At the r²SCAN+U level, In2VO5 in Pna21 shows a conventional cell volume (32 atoms) of 374.7 Å³.
According to r²SCAN+rVV10, In2TeSe in P-3m1 has a cell volume of 260.8 Å³, a number of formula units Z of 2 and a volume per atom of 32.60 Å³.
According to rigid-ion Morse (force field), Sn2GeSiO8 in I-4 has a cell volume of 251.8 Å³ and a number of formula units Z of 2.
According to vdW-DF-C09, LaY2B6 in R-3m has a cell volume V (hexagonal axes) of 339.1 Å³ and a number of atoms in the cell of 27.
At the r²SCAN+U level, Rb2MoTeF5 in P1 shows a unit cell volume (18 atoms) of 418.0 Å³.
At the SOGGA11 level, Na3ClF2 in P-3m1 shows a unit cell volume of 114.5 Å³ and a number of formula units Z of 1.
At the r2SCAN meta-GGA level, Pd9NiSb2 in P4/mmm shows a unit cell volume of 186.6 Å³ and a number of atoms in the cell of 12.
At the SCAN+rVV10 level, InN in F-43m shows a conventional cell volume (Z = 4) of 124.1 Å³ and a volume per atom of 15.51 Å³.
At the HSE06 hybrid DFT level, HfPd in P4/nmm shows a unit cell volume of 73.34 Å³ and a number of atoms in the cell of 4.
According to r²SCAN+D3, SrCrO4 in P21/c has a cell volume of 338.9 Å³ and a number of atoms in the cell of 24.
According to r2SCAN meta-GGA, ZrTiNi2Ge2 in P-4m2 has a unit-cell volume of 94.80 Å³, a number of formula units Z of 1 and a volume per atom of 15.80 Å³.
According to PET-OMat-S (machine-learned potential), MoNi3Pd4 in P-4m2 has a volume of the unit cell of 109.3 Å³ and a number of atoms in the cell of 8.
According to HSE06 hybrid DFT, TiFeCoGa in F-43m has a unit-cell volume (16 atoms) of 189.7 Å³ and a volume per atom of 11.85 Å³.
According to DFT (PBEsol), ThOSe in P4/nmm has a volume of the unit cell (Z = 2) of 111.6 Å³ and a volume per atom of 18.60 Å³.
At the r2SCAN meta-GGA level, Pt4Pd2GeSi2 in Immm shows a unit cell volume of 284.7 Å³ and a number of formula units Z of 2.
According to DFT (PBE), Ga4InAs2Sb3 in R3m has a unit cell volume (hexagonal axes) of 863.6 Å³, a number of formula units Z of 3 and a volume per atom of 28.79 Å³.